alpha-MoB2 [P6/mmm] / GGA-PBEsol / unit-cell volume: 25.84 Å³ / number of formula units Z: 1 / volume per atom: 8.612 Å³